Computed values

- Tl$_{3}$OAt (P6$_{3}$/mmc, #194): DFT-r2SCAN unit-cell volume 306.8 Å³, number of atoms in the cell 10
- Mn$_{3}$Cr$_{2}$SbP$_{6}$O$_{24}$ (P1, #1): r2SCAN+U unit-cell volume 436.3 Å³, number of formula units Z 1, volume per atom 12.12 Å³
- Cs$_{4}$PF (Pmn2$_{1}$, #31): optB88-vdW (remark: doubtful: it relaxed to a cell whose proportions differ from the given one's by over 8%) unit-cell volume 463.4 Å³, number of formula units Z 2
- AgH$_{2}$N (P-42$_{1}$m, #113): DFT (LDA) unit-cell volume (Z = 2) 67.27 Å³, volume per atom 8.409 Å³
- HfTi3O8 (P2/m): GAM unit-cell volume 135.1 Å³, number of formula units Z 1
- W$_{3}$V$_{2}$Ti$_{2}$ (R-3m, #166): PET-OMat-S (machine-learned potential) unit-cell volume (hexagonal axes, Z = 3) 324.3 Å³
- OsTe$_{2}$ (Pa-3, #205): DFT-PBE unit-cell volume 271.1 Å³, number of formula units Z 4
- Na$_{2}$RbP (Pmmn, #59): DFT-PBEsol unit-cell volume 234.2 Å³, number of atoms in the cell 8, volume per atom 29.27 Å³